r2SCANh run on RbVP2S7 in C2 finished: calculated widest gap near the Fermi level = 1.877 eV, calculated gap between filled and empty levels = 1.877 eV, largest spin moment on one atom = 1.834 μB
r2SCAN run on AuCr4Se8 in F-43m finished: electrons per atom (filled shells, Au 5d) = 9.4, band centre from the Fermi level (filled shells, Au 5d) = -3.98 eV, electrons per atom (filled shells, Cr 3d) = 4.8, band centre from the Fermi level (filled shells, Cr 3d) = -1.96 eV, electrons per atom (filled shells, Se 4p) = 4.5, band centre from the Fermi level (filled shells, Se 4p) = -2.72 eV
r2SCAN shifted to the HSE06 gap run on Na4UO5 in I4/m finished: refractive index at 589 nm (across c) = 1.88, refractive index at 589 nm (along c) = 1.80
r2SCAN + spin-orbit coupling run on Sr2CaMoO6 in Fm-3m, electrons finished: Seebeck coefficient at 300 K (doping 1e+18 per cm³) = -626 μV/K, Seebeck coefficient at 300 K (doping 1e+19 per cm³) = -428 μV/K, Seebeck coefficient at 300 K (doping 1e+20 per cm³) = -236 μV/K, Seebeck coefficient at 300 K (doping 1e+21 per cm³) = -86 μV/K
r2SCAN run on BiZn₂SbO₆ in R3, No. 146 finished: r2SCAN gap without the coupling = 2.79 eV
PBEsol run on TiMo in Cmmm finished: net moment = 0.00 μB/atom
r2SCAN run on La₂PdAu₃Ge₄ in P4̄m2, No. 115 finished: unscreened plasma energy of free electrons = 4.26 eV, least unscreened plasma energy over polarisations = 3.32 eV, lowest plasmon = 13.01 eV, plasmonic quality −ε1/ε2 at 633 nm = 0.00, sunlight absorbed by an opaque piece = 42 %, daylight through a 10 nm film = 26 %
r2SCAN run on MgMn2AuN in P4/mmm finished: states at the Fermi level per eV per atom of its element (Mn 3d) = 0.42, states at the Fermi level per eV per atom of its element (Au 5d) = 0.039, states at the Fermi level per eV per atom of its element (N 2p) = 0.096
r2SCAN run on half-Heusler LiAlGe finished: energy above hull = 0.0 meV/atom, cohesive energy = 3.37 eV/atom, density = 3.33 g/cm³
r2SCAN run on Ti₂ZnGa₃(010) surface in Cmmm, No. 65, terminated by Ga over Ti finished: work function = 4.19 eV
vdW-DF2 run on Nb₈Ir(100) surface in I4/mmm, No. 139, 19.4 Å film finished: density of states within about 0.2 eV of the Fermi level = 0.957 states/eV per atom
r2SCAN+rVV10 shifted to the HSE06 gap run on C₅H₇BrO₂Pd in P1̄, No. 2 finished: onset of direct absorption at 1 per μm = 4.04 eV, calculated onset above band gap = 0.37 eV, onset of direct absorption at 10 per μm = 4.21 eV, direct absorption at 589 nm = 0.00 per μm, efficiency of an ideal solar cell 0.5 μm thick by direct absorption = 0.2 %
r2SCAN run on Ag₅Zn₂Al₂ in P1̄, No. 2 finished: shear modulus = 28.4 GPa, Young's modulus = 77.0 GPa, Poisson ratio = 0.36, density = 8.16 g/cm³, hydrostatic bulk modulus = 83.9 GPa, universal anisotropy index = 1.7
PBEsol run on Co₃Ni₂O₈(100) surface in C2/m, No. 12, 8.9 Å film (remark: doubtful) finished: work function = 5.53 eV
HSE06 run on PbSn₅Te₆ in C2/m, No. 12 finished: calculated band gap = 0.41 eV
r2SCAN+U run on LuFe₂O₄ in R3̄m, No. 166 finished: longitudinal speed of sound = 5.63 km/s, transverse speed of sound = 2.50 km/s, Debye temperature = 361 K
r2SCAN run on Ti₃TcZn₂ in P4/mmm, No. 123 finished: absorption of a small sphere in water (400 to 700 nm) = 10 μm²/μm³, absorption of a small sphere in water (700 to 1350 nm) = 4.4 μm²/μm³
r2SCAN run on Ti₆Mn₉BeGa₂ in C2, No. 5 finished: volume = 14.5 Å³/atom
r2SCAN run on Ni₄PdPt(001) surface in P4/mmm, No. 123 finished: surface energy = 2.01 J/m2
r2SCAN+U, scaled to measurement run on MgAl₂Se₂S₂ in R3̄m, No. 166 finished: energy of Mn²⁺'s emission from r2SCAN+U = 1.54 eV
r2SCAN+rVV10 run on Li2In2TeSe3 in C2 finished: electron density of states mass = 0.25 m_e, effective density of conduction states at 300 K = 3e+18 per cm³, distance to the next conduction band = 1.09 eV, hole mass = 0.71 m_e, hole density of states mass = 1.1 m_e, effective density of valence states at 300 K = 2.8e+19 per cm³
Eliashberg theory (on r2SCAN's linear response, with PBEsol's spin-orbit correction) run on Ta₂BS in P6₃/mmc, No. 194 finished: Sommerfeld coefficient γ in r2SCAN, with any correction for spin-orbit coupling = 3.72 mJ/(mol K²), superconducting temperature by anisotropic Eliashberg theory in r2SCAN, with any correction for spin-orbit coupling = 0.6 K, electron-phonon coupling λ = 0.42, superconducting temperature by isotropic Eliashberg theory = 0.6 K, London penetration depth without defects in r2SCAN, with any correction for spin-orbit coupling = 46 nm, coherence length without defects in r2SCAN, with any correction for spin-orbit coupling = 1167 nm
r2SCAN+U run on CuSe2O5 in P21/c finished: nearest neighbours (Se–O) = 1.67 Å, nearest neighbours (Cu–O) = 1.95 Å
r2SCAN run on Zr₄NiSi₄ in C2/m, No. 12 finished: bulk modulus = 157 GPa